First-principles data

* monoclinic LiHo(CN₂)₂ (#12): r²SCAN+rVV10 unit cell volume (32 atoms) 392.3 Å³
* tetragonal BaZnAlSi₂ (#119): r2SCAN unit cell volume 209.4 Å³, number of atoms in the cell 10
* orthorhombic CsRbCd₂SbAs (#44): PBEsol unit cell volume (24 atoms) 774.2 Å³, volume per atom 32.26 Å³
* trigonal InSnSb (#156): PBEsol unit cell volume (3 atoms) 85.38 Å³, volume per atom 28.46 Å³
* tetragonal RuSn₂ (#140): r2SCAN unit cell volume 234.8 Å³, number of atoms in the cell 12
* monoclinic MgCd₂ZnO₄ (#6): PBEsol unit cell volume 110.5 Å³, number of formula units Z 1
* BaRu2Ge2 (Fddd): r2SCAN unit cell volume (40 atoms) 865.2 Å³
* tetragonal CaFe₄B₄ (#86): r2SCAN unit cell volume 190.4 Å³, number of atoms in the cell 18, volume per atom 10.58 Å³
* monoclinic CaMnF₆ (#12): HSE06 unit cell volume (Z = 2) 255.5 Å³, volume per atom 15.97 Å³
* triclinic ZrMo₂O₅ (#1): r2SCAN unit cell volume 761.0 Å³, number of formula units Z 8
* rhombohedral MgBeZn₂Te₄ (#160): HSE06 unit cell volume (hexagonal axes) 682.4 Å³, number of atoms in the cell 24
* RaSrCaFeO6 (F-43m): PBEsol+U unit cell volume 543.2 Å³, number of formula units Z 4